Calculated properties

Task: estimate the r²SCAN result for Y4Ta2In3C3 (C2/c).
Answer: occupied In 5p band centre relative to EF -2.26 eV, 2p orbital population per C atom (occupied states) 3.3 and occupied C 2p band centre relative to EF -3.09 eV

Q: What does r²SCAN give for ThFe2SiC (Cmcm)?
A: The occupied Si 3p band centre relative to EF is -3.35 eV, the 2p orbital population per C atom (occupied states) is 3.2 and the occupied C 2p band centre relative to EF is -3.34 eV.

Task: estimate the r²SCAN result for orthorhombic Cu4SnS4.
Answer: occupied S 3p band centre relative to EF -4.62 eV

Q: What does r2SCAN+rVV10 give for La4Sb2AsP (P2/m)?
A: The occupied Sb 5p band centre relative to EF is -1.48 eV, the 4s orbital population per As atom (occupied states) is 1.5, the occupied As 4s band centre relative to EF is -9.82 eV, the 4p orbital population per As atom (occupied states) is 3.9, the occupied As 4p band centre relative to EF is -1.85 eV and the 3p orbital population per P atom (occupied states) is 4.0.